{"formula": "Al2AuCuO4", "sg": "P-6m2", "case": "300 K", "xc": "r2SCAN meta-GGA", "intragrain lattice thermal conductivity along a for a grain size of 100 nm [W/(m K)]": 26, "κL along b in a single 100 nm grain [W/(m K)]": 26, "lattice contribution to the thermal conductivity along c within one grain of size 100 nm [W/(m K)]": 8.8}
{"formula": "Cu2O5Y2", "sg": "C2/m", "case": "300 K", "xc": "r2SCAN meta-GGA", "intragrain lattice thermal conductivity along a for a grain size of 100 nm [W/(m K)]": 1.9, "κL along b in a single 100 nm grain [W/(m K)]": 3.0, "lattice contribution to the thermal conductivity along c within one grain of size 100 nm [W/(m K)]": 2.2}
{"formula": "Al2O9Sr3W", "sg": "P-3m1", "case": "600 K", "xc": "r2SCAN meta-GGA", "intragrain lattice thermal conductivity along a for a grain size of 100 nm [W/(m K)]": 4.0, "κL along b in a single 100 nm grain [W/(m K)]": 4.0, "lattice contribution to the thermal conductivity along c within one grain of size 100 nm [W/(m K)]": 3.9}
{"formula": "ClErS", "sg": "Pmmn", "case": "300 K", "xc": "r2SCAN+rVV10", "intragrain lattice thermal conductivity along a for a grain size of 100 nm [W/(m K)]": 5.3, "κL along b in a single 100 nm grain [W/(m K)]": 5.0, "lattice contribution to the thermal conductivity along c within one grain of size 100 nm [W/(m K)]": 0.58}
{"formula": "CrFeIrO6", "sg": "P-31c", "case": "600 K", "xc": "r2SCAN+U", "intragrain lattice thermal conductivity along a for a grain size of 100 nm [W/(m K)]": 2.5, "κL along b in a single 100 nm grain [W/(m K)]": 2.5, "lattice contribution to the thermal conductivity along c within one grain of size 100 nm [W/(m K)]": 2.6}
{"formula": "I3IrTe6", "sg": "R-3c", "case": "300 K", "xc": "r2SCAN+rVV10", "intragrain lattice thermal conductivity along a for a grain size of 100 nm [W/(m K)]": 0.39, "κL along b in a single 100 nm grain [W/(m K)]": 0.39, "lattice contribution to the thermal conductivity along c within one grain of size 100 nm [W/(m K)]": 1.7}
{"formula": "AsCaMg2Sb", "sg": "P3m1", "case": "300 K", "xc": "r2SCAN+rVV10", "intragrain lattice thermal conductivity along a for a grain size of 100 nm [W/(m K)]": 3.3, "κL along b in a single 100 nm grain [W/(m K)]": 3.3, "lattice contribution to the thermal conductivity along c within one grain of size 100 nm [W/(m K)]": 2.4}
{"formula": "BiCaClO2", "sg": "P21/m", "case": "600 K", "xc": "r2SCAN meta-GGA", "intragrain lattice thermal conductivity along a for a grain size of 100 nm [W/(m K)]": 0.68, "κL along b in a single 100 nm grain [W/(m K)]": 2.3, "lattice contribution to the thermal conductivity along c within one grain of size 100 nm [W/(m K)]": 1.3}